DFT results

| formula | symmetry | system | theory | mean atomic volume [Å³ per atom] |
|---|---|---|---|---|
| Ag2CdGeS2Se2 | Fmm2 | - | WC | 24.1 |
| Pb5S2Te3 | C2/m | - | HSE06 | 31.1 |
| zinc-blende SiGe | F-43m | +1% biaxial strain in the (111) plane | PBEsol | 21.6 |
| Na5Sn2Bi | P4/mmm | - | r2SCAN+rVV10 | 26.3 |